Computed values

rVV10 gives PdIrNi2Ge2 in P-6m2 a cell volume V (Z = 1) of 84.53 Å³.

r²SCAN predicts that Lu6AsS4 in Cmcm has a cell volume V of 904.0 Å³ and a number of formula units Z of 4.

r2SCAN+D3(BJ)-ATM predicts that the Ti-Rh-Ga compound TiRh₅Ga₄ in P4/mmm, tetragonal has a cell volume V of 136.8 Å³, a number of formula units Z of 1 and a volume per atom of 13.68 Å³.

HSE06 gives Ge3 Ni2 Pd2 Ru4 Si5 in Cm, monoclinic a cell volume V of 440.6 Å³ and a number of formula units Z of 2.

r²SCAN predicts that Br1 Cl2 In1 Rb2 in Immm, orthorhombic has a cell volume V of 437.3 Å³, a number of atoms in the cell of 12 and a volume per atom of 36.44 Å³.

LDA predicts that copper vanadium oxide (Cu₄VO₄) in I4̄, tetragonal has a cell volume V (Z = 2) of 191.0 Å³ and a volume per atom of 10.61 Å³.

PET-OMAD-S (machine-learned potential) gives tantalum niobium tungsten oxide (Ta₂NbWO₆) in R3, rhombohedral a cell volume V (hexagonal axes, Z = 3) of 333.6 Å³.

r²SCAN predicts that the Fe-In compound FeIn₃ in P4₂/mnm, tetragonal has a cell volume V of 333.8 Å³ and a number of atoms in the cell of 16.

SG4 gives the Ba-Mg-Cu compound BaMg₂Cu₂ in I4/mmm, tetragonal a cell volume V of 228.6 Å³, a number of atoms in the cell of 10 and a volume per atom of 22.86 Å³.

MACE-MPA-0 (machine-learned potential) gives Cu2 Fe1 Se4 Si1 in Fmm2, orthorhombic (remark: not the ground state) a cell volume V of 690.9 Å³, a number of formula units Z of 4 and a volume per atom of 21.59 Å³.

vdW-DF predicts that strontium gallium oxide (Sr₃Ga₂O₆) in I4/mmm, tetragonal has a cell volume V (Z = 2) of 322.6 Å³.

r2SCAN+U predicts that β-quartz-type FePO₄ has a cell volume V (18 atoms) of 288.9 Å³.

PBEsol predicts that iron cobalt indium nitride (FeCo₂InN) in P4/mmm, tetragonal has a cell volume V (Z = 1) of 54.90 Å³.

r²SCAN predicts that the Mn-Co compound MnCo in Pm3̄m, cubic has a cell volume V of 22.92 Å³ and a number of atoms in the cell of 2.

HISS gives copper mercury indium selenide (CuHg₂InSe₄) in Cm, monoclinic a cell volume V (16 atoms) of 426.4 Å³.

r2SCAN+rVV10 gives CH₄S₆ in R3, rhombohedral a cell volume V (hexagonal axes) of 592.7 Å³, a number of formula units Z of 3 and a volume per atom of 17.96 Å³.